Simulation summary

| formula | space group | system | functional | remark | result |
|---|---|---|---|---|---|
| Na$_{2}$ClF | #129 | - | r2SCAN+SOC | - | band gap E$_{g}$ including spin-orbit coupling (r2SCAN) 5.77 eV |
| GeP2Se6 | R3 | - | HSE06+SOC | - | S$_{a}$ (undoped, 600 K) -512 μV/K; S$_{a}$ (undoped, 900 K) -319 μV/K; Seebeck coefficient along c at zero doping and T = 600 K -790 μV/K; Seebeck coefficient along c at zero doping and T = 900 K -540 μV/K |
| NbS2 | P-6m2 | sheet, 1 layer | LDA | - | workfunction 6.30 eV |
| alpha-diantimony tritelluride | - | conduction electrons | r2SCAN+SOC | The undoped crystal's own electrons and holes change the coefficient by 10 μV/K or more up to 10¹⁸ per cm³ at 300 K, up to 10¹⁹ at 600 K and up to 10²⁰ at 900 K, and the second set's often at heavier doping and lower temperature too. Those values, of which some even have their sign reversed, hang on the gap, and on giving electrons and holes the same relaxation time. r2SCAN usually makes a gap too narrow. HSE06 gives these bands a gap of 0.04 eV | max. power factor/τ (T = 300 K) 13 ×10¹⁰ W/(m K² s); max. power factor/τ (T = 600 K) 47 ×10¹⁰ W/(m K² s) |
| CaSb | P63/mmc | +3% biaxial strain in the (0001) plane | TPSSh | doubtful | strain-induced change in total energy 13.12 meV/atom |
| Cs$_{2}$Rb$_{2}$HgSb$_{2}$ | #166 | - | HSE06 | - | calculated bandgap 1.35 eV |
| C$_{9}$H$_{7}$N$_{3}$OS | #2 | - | r2SCAN+rVV10 | - | valence-band separation E$_{v1}$ − E$_{v2}$ 0.04 eV |
| AuInS$_{2}$ | #166 | - | MACE-MPA-0 (machine-learned potential) | - | lowest optical phonon frequency at Γ (imaginary shown as negative) 57.50 cm-1 |
| TiTa2Nb2B6 | Cmmm | - | r²SCAN | - | average Bader volume of Ti 8.5 Å3; average Bader volume of Ta 13.2 Å3; average Bader volume of Nb 12.7 Å3; average Bader volume of B 9.4 Å3 |
| monoclinic NbSb$_{2}$(001) covered by orthorhombic NiSb$_{2}$(010) | - | - | r2SCAN+rVV10 | - | work of separation 2.00 J/m^2; shortest nearest-neighbour distance across the interface 2.68 Å; contact potential difference 1.21 eV |
| La$_{3}$AgGeS$_{7}$ | #173 | - | r²SCAN | - | electric field gradient V$_{zz}$ at Ge -2.54 ×10²¹ V/m²; EFG asymmetry parameter η at the Ge site 0.00; magnitude of the Ge quadrupole coupling constant 12.1 MHz; highest nuclear quadrupole resonance frequency of germanium 2.01 MHz |
| AlAsSnSe | #156 | - | optB88-vdW | - | lowest optical phonon frequency at Γ (imaginary shown as negative) 54.43 cm-1 |
| Y2Rh2In | Immm | (112) surface, ending in Rh over Y | r²SCAN | - | workfunction 3.56 eV |
| Ag$_{2}$AlBTeSe$_{3}$ | #1 | - | r²SCAN | doubtful | directionally averaged hole effective mass (harmonic mean) 0.340 m₀ |
| silver plumbite (Ag$_{2}$PbO$_{2}$) | #15 | - | r²SCAN | - | Ag–O nearest-neighbor distance 2.10 Å; Pb–O nearest-neighbor distance 2.24 Å |
| Zn$_{5}$Mn$_{4}$O$_{9}$ | #36 | - | r²SCAN | - | volume 12.3 Å³/atom |